Simulation summary

crystal  functional  remark  result
crystalline V3ScN4 on amorphous Al2O3  DFT-r2SCAN  a learned potential made the glass; this method failed its lab check  effective workfunction Φ_eff 3.757 eV
Nb/amorphous SiO₂  DFT-r2SCAN  a learned potential made the glass  effective workfunction Φ_eff 3.968 eV; workfunction of the detached gate metal 3.790 eV; work of separation with slabs frozen at the interface geometry 2.466 J m⁻²
crystalline Ta₃Ni/amorphous ZrO₂, with 4.5 O/nm² at the interface  DFT-r2SCAN  a learned potential made the glass; this method failed its lab check  effective workfunction Φ_eff 3.848 eV
crystalline IrNi/amorphous Al₂O₃, with 4.5 O/nm² at the interface  DFT-r2SCAN  a learned potential made the glass; this method failed its lab check  effective workfunction Φ_eff 5.656 eV
crystalline AgMo/amorphous HfSiO₄, with 4.5 O/nm² at the interface  DFT-r2SCAN  a learned potential made the glass; this method failed its lab check  effective workfunction Φ_eff 4.902 eV
Hf3Pt on amorphous ZrO2  DFT-r2SCAN  a learned potential made the glass; this method failed a lab check: effective work function on HfO₂  effective workfunction Φ_eff 3.670 eV
AuPb/amorphous HfSiO₄  DFT-r2SCAN  a learned potential made the glass; this method failed a lab check: effective work function on HfO₂  effective workfunction Φ_eff 4.267 eV
Ga₃Zr/amorphous HfO₂  DFT-r2SCAN  a learned potential made the glass; this method failed a lab check: effective work function on HfO₂  effective workfunction Φ_eff 3.777 eV
crystalline MoRu/amorphous Al₂O₃, with 4.5 O/nm² at the interface  DFT-r2SCAN  a learned potential made the glass; this method failed its lab check  effective workfunction Φ_eff 4.874 eV
W/amorphous HfO₂  DFT-r2SCAN  a learned potential made the glass; this method failed a lab check: effective work function on HfO₂  effective workfunction Φ_eff 3.90 eV
largely disordered La3Ir on amorphous Al2O3 with 2 O/nm² between them  DFT-r2SCAN  a learned potential made the glass; this method failed its lab check  effective workfunction Φ_eff 3.060 eV
LaSi/amorphous ZrO₂  DFT-r2SCAN  a learned potential made the glass; this method failed a lab check: effective work function on HfO₂  effective workfunction Φ_eff 3.54 eV
Al₃Ti/amorphous HfO₂  DFT-r2SCAN  a learned potential made the glass; this method failed a lab check: effective work function on HfO₂  effective workfunction Φ_eff 3.505 eV
Ni3Ru on amorphous ZrO2  DFT-r2SCAN  a learned potential made the glass; this method failed a lab check: effective work function on HfO₂  effective workfunction Φ_eff 4.426 eV
Au₃Zn/amorphous HfO₂  DFT-r2SCAN  a learned potential made the glass; this method failed a lab check: effective work function on HfO₂  effective workfunction Φ_eff 4.426 eV
largely disordered IrTi/amorphous HfO₂, with 2 O/nm² at the interface  DFT-r2SCAN  a learned potential made the glass; this method failed its lab check  effective workfunction Φ_eff 4.207 eV
crystalline HfYN₂/amorphous Al₂O₃  DFT-r2SCAN  a learned potential made the glass; this method failed its lab check  effective workfunction Φ_eff 3.160 eV
crystalline W₃Pb/amorphous HfO₂  DFT-r2SCAN  a learned potential made the glass; this method failed its lab check  effective workfunction Φ_eff 3.956 eV
crystalline Cr₃Ni/amorphous ZrO₂  DFT-r2SCAN  a learned potential made the glass; this method failed its lab check  effective workfunction Φ_eff 3.997 eV
crystalline OsTa/amorphous Al₂O₃  DFT-r2SCAN  a learned potential made the glass; this method failed its lab check  effective workfunction Φ_eff 4.260 eV
crystalline AlRu/amorphous HfO₂, with 2 O/nm² at the interface  DFT-r2SCAN  a learned potential made the glass; this method failed its lab check  effective workfunction Φ_eff 4.153 eV